Computed values

Task: estimate the r²SCAN result for W₂CoB₂ (#71) (non-spin-polarized).
Answer: bulk modulus K 359 GPa

Q: What does GFN1-xTB (tight binding) give for ordered Ge₀.₇₅Si₀.₂₅ (#115)?
A: The bulk modulus K is 73 GPa.